Simulation summary

Compound, Space group, Theory, Result
K3Fe2Cl9, C2, r2SCAN+U+rVV10, unit-cell volume 683.5 Å³; number of atoms in the cell 28
zinc-blende aluminum phosphide, -, r2SCAN+D3(BJ), unit-cell volume (Z = 4) 162.6 Å³; volume per atom 20.33 Å³
Zn3MnO4, I-42m, r2SCAN+U, unit cell volume 195.0 Å³; number of formula units Z 2
PtNi4, I4/mmm, r2SCAN+rVV10, cell volume 115.3 Å³; number of formula units Z 2
Cs2Sr2AsSb, P4mm, r2SCAN+rVV10, unit cell volume 262.6 Å³; number of atoms in the cell 6
Al5P2BiSb2, R3m, DFT-r2SCAN, "unit cell volume (hexagonal axes, 30 atoms) 783.9 Å³"
GaAl4, P-3m1, DFT-r2SCAN, volume of the unit cell 162.6 Å³; number of formula units Z 2
Sr2CuO4, I4/mmm, r2SCAN+D3(BJ), unit-cell volume (Z = 2) 179.5 Å³; volume per atom 12.82 Å³
WCoIr, Imma, PET-OMat-S (machine-learned potential), cell volume V 165.7 Å³; number of formula units Z 4; volume per atom 13.81 Å³
PbSnSSe, P4/mmm, PET-OMat-S (machine-learned potential), volume of the unit cell (Z = 1) 110.2 Å³
NaLiSb2, P21/c, r2SCAN+rVV10, cell volume 428.3 Å³; number of formula units Z 4
GaP, P63/mmc, r2SCAN+rVV10, volume of the conventional unit cell (4 atoms) 98.62 Å³
Ni7GaAs2, I4/mmm, DFT-PBEsol, cell volume V 243.8 Å³; number of atoms in the cell 20; volume per atom 12.19 Å³
Ac2SI2, R-3m, r2SCAN+rVV10, unit cell volume (hexagonal axes) 556.0 Å³; number of atoms in the cell 15; volume per atom 37.07 Å³
layered alpha-lithium aluminate, -, DFT (LDA), "unit cell volume (hexagonal axes, Z = 3) 93.39 Å³"
NiFeP2S6, C2, r2SCAN+rVV10, cell volume (Z = 2) 379.0 Å³